Calculations on Rh2AgZn3 in P4/mmm with SevenNet-l3i5 (machine-learned potential) yield a bulk elastic modulus of 135 GPa. Calculations on monoclinic MnSbSe₂I in C2/m with r2SCAN+rVV10 yield a bulk elastic modulus of 36 GPa.